First-principles data

tetragonal YBiO₄ [I4₁/amd] by r2SCAN+rVV10 => formation energy from the elements -2.06 eV per atom